Simulation summary

We ran G0W0 and the Bethe-Salpeter equation, for the lowest exciton, which may be dark or indirect on Ba$_2$B$_{10}$O$_{17}$ (P$\bar{1}$, triclinic) (on the r2SCAN structure) and found that its calculated optical gap is 7.53 eV. Experimentally, GaSb (F-43m) has a band gap of 0.68 eV (sphalerite, 298 K). We ran G0W0 and the Wannier-Mott model, for the lowest exciton, which may be dark or indirect on zincblende gallium antimonide (on the r2SCAN+rVV10 structure) (remark: with the binding by the Wannier–Mott model) and found that its calculated optical gap is 0.92 eV.